Q: What does r2SCAN+rVV10 give for non-crystalline Hf21.1La8.6Al6.1O64.2 (remark: a learned potential made the glass)?
A: The vibrational entropy at 300 K is 2.50 k_B per atom and the zero-point energy is 66.9 meV/atom.

Q: What does r²SCAN give for AgVO3 in R-3?
A: The vibrational entropy (50 K) is 12.5 J/(mol K), the vibrational entropy (100 K) is 36.0 J/(mol K), the vibrational entropy (200 K) is 79.0 J/(mol K), the vibrational entropy (298 K) is 114.5 J/(mol K), the vibrational entropy (600 K) is 189.5 J/(mol K) and the vibrational entropy (1000 K) is 250.5 J/(mol K).

Q: What does r²SCAN give for Mg4IrAu3 in P4/mmm?
A: The energy above hull is 6 meV/atom, the cohesive energy is 3.58 eV/atom, the states at Fermi level is 0.25 per eV per atom, the unenhanced Sommerfeld coefficient is 4.64 mJ/(mol K²), the density is 10.93 g/cm³ and the formation energy with spin-orbit coupling is -0.552 eV/atom.

Q: What does r²SCAN give for TiTa6W5 in Immm?
A: The energy above hull is 13 meV/atom, the cohesive energy is 7.77 eV/atom, the states at Fermi level is 0.80 per eV per atom, the unenhanced Sommerfeld coefficient is 22.7 mJ/(mol K²), the density is 16.81 g/cm³ and the formation energy with spin-orbit coupling is -0.076 eV/atom.

Q: What does r²SCAN give for FePd2Pt in P4/mmm?
A: The energy above hull is 77 meV/atom, the cohesive energy is 4.77 eV/atom, the states at Fermi level is 0.67 per eV per atom, the unenhanced Sommerfeld coefficient is 6.28 mJ/(mol K²), the density is 13.35 g/cm³ and the formation energy with spin-orbit coupling is -0.131 eV/atom.

Q: What does r²SCAN give for SmCuPb in P63mc (remark: 4f levels left out)?
A: The energy above hull is 26 meV/atom, the states at Fermi level is 0.13 per eV per atom, the unenhanced Sommerfeld coefficient is 0.90 mJ/(mol K²), the density is 10.02 g/cm³ and the formation energy with spin-orbit coupling is -0.532 eV/atom.

Q: What does r²SCAN give for Nb4GaSb2 in I4/mcm?
A: The energy above hull is 0.0 meV/atom, the cohesive energy is 5.21 eV/atom, the states at Fermi level is 0.33 per eV per atom, the unenhanced Sommerfeld coefficient is 5.46 mJ/(mol K²), the density is 8.31 g/cm³ and the formation energy with spin-orbit coupling is -0.403 eV/atom.

Q: What does r²SCAN give for ScFe2Al10 in Cmcm?
A: The energy above hull is 20 meV/atom, the cohesive energy is 4.06 eV/atom, the states at Fermi level is 0.30 per eV per atom, the unenhanced Sommerfeld coefficient is 9.4 mJ/(mol K²) and the density is 3.66 g/cm³.

Task: estimate the r²SCAN result for Co2N in Pnnm.
Answer: vibrational entropy (50 K) 3.9 J/(mol K), vibrational entropy (100 K) 17.4 J/(mol K), vibrational entropy (200 K) 45.9 J/(mol K), vibrational entropy (298 K) 68.7 J/(mol K), vibrational entropy (600 K) 115.5 J/(mol K) and vibrational entropy (1000 K) 152.7 J/(mol K)

Task: estimate the PET-OMAD-S (machine-learned potential) result for CoSnSi in F-43m.
Answer: mean linear thermal expansion coefficient at 300 K 10.34 10⁻⁶/K, mean Grüneisen parameter at 300 K 1.777, heat capacity at constant pressure at 300 K 69.72 J/(mol K) and entropy at 298.15 K 87.63 J/(mol K)

Task: estimate the PET-OMAD-S (machine-learned potential) result for Ge3Sn in R3m.
Answer: entropy at 298.15 K 145.68 J/(mol K)

Q: What does PBEsol+DMFT give for Sc5CoGa4 in P4/mmm (-2% biaxial strain in the (001) plane)?
A: The electronic heat capacity coefficient γ is 18.56 mJ/(mol K²).

Q: What does r²SCAN give for HfRh6Sb in P4/mmm?
A: The energy above hull is 4 meV/atom, the cohesive energy is 5.72 eV/atom, the states at Fermi level is 0.56 per eV per atom, the unenhanced Sommerfeld coefficient is 10.56 mJ/(mol K²), the density is 12.64 g/cm³ and the formation energy with spin-orbit coupling is -0.523 eV/atom.

Task: estimate the PBEsol+DMFT result for CoFe in C2/m.
Answer: electronic heat capacity coefficient γ 14.762 mJ/(mol K²)

Task: estimate the r2SCAN+rVV10 result for MoSeS in P-3m1.
Answer: volume at 300 K 19.67 Å³/atom, density at 300 K 5.82 g/cm³, static bulk modulus 34 GPa, bulk modulus at 0 K 33 GPa, bulk modulus at 300 K 32 GPa and heat capacity at constant pressure at 300 K 66.0 J/(mol K)

Q: What does PBEsol+DMFT give for an Ir2CoZn(100) slab in I-4m2 (5.5 Å film)?
A: The electronic heat capacity coefficient γ is 38.112 mJ/(mol K²).

Q: What does a learned potential, harmonic, on a structure that the potential relaxed and DFT didn't give for Y2MgAg3 in P-3m1 (at: M)?
A: The ratio of the lowest phonon gap's upper edge to its lower (1 if there is no gap) by a learned potential is 1.08, the zero-point energy by a learned potential is 20.8 meV per atom, the vibrational entropy at 298 K by a learned potential is 264.6 J/(mol K) and the lowest phonon at M (negative if imaginary) by a learned potential is 24 cm⁻¹.

Q: What does r²SCAN give for CaYRh2Ga in Imm2?
A: The energy above hull is 16 meV/atom, the cohesive energy is 4.78 eV/atom, the states at Fermi level is 0.48 per eV per atom, the unenhanced Sommerfeld coefficient is 5.65 mJ/(mol K²) and the density is 6.69 g/cm³.

Q: What does r²SCAN give for LaAu in Cmcm?
A: The vibrational entropy (50 K) is 22.0 J/(mol K), the vibrational entropy (100 K) is 49.6 J/(mol K), the vibrational entropy (200 K) is 82.0 J/(mol K), the vibrational entropy (298 K) is 101.6 J/(mol K), the vibrational entropy (600 K) is 136.2 J/(mol K) and the vibrational entropy (1000 K) is 161.6 J/(mol K).

Q: What does r2SCAN+U give for CsW2O6 in I41/amd?
A: The energy above hull is 9 meV/atom, the states at Fermi level is 0.06 per eV per atom, the unenhanced Sommerfeld coefficient is 1.26 mJ/(mol K²) and the density is 7.17 g/cm³.

Task: estimate the r²SCAN result for ScTi2Rh3 in P4/mmm.
Answer: energy above hull 21 meV/atom, cohesive energy 5.83 eV/atom, states at Fermi level 0.85 per eV per atom, unenhanced Sommerfeld coefficient 12.00 mJ/(mol K²) and density 8.07 g/cm³

Task: estimate the r²SCAN result for Ta2Ru3Zn in P4/mmm.
Answer: energy above hull 0.0 meV/atom, cohesive energy 6.51 eV/atom, states at Fermi level 0.27 per eV per atom, unenhanced Sommerfeld coefficient 3.90 mJ/(mol K²), density 13.47 g/cm³ and formation energy with spin-orbit coupling -0.472 eV/atom

Q: What does PET-OMAD-S (machine-learned potential) give for SnSi3 in P2/m?
A: The lowest optical phonon at the zone centre (negative if imaginary) is 38.84 cm⁻¹, the mean linear thermal expansion coefficient at 300 K is 3.357 10⁻⁶/K, the mean Grüneisen parameter at 300 K is 0.459, the heat capacity at constant pressure at 300 K is 86.04 J/(mol K) and the entropy at 298.15 K is 104.40 J/(mol K).

Q: What does r2SCAN+rVV10 give for AgIn3As2Se2 in P-4m2?
A: The energy above hull is 11 meV/atom, the cohesive energy is 3.25 eV/atom, the states at Fermi level is 0.002 per eV per atom, the unenhanced Sommerfeld coefficient is 0.032 mJ/(mol K²) and the density is 5.66 g/cm³.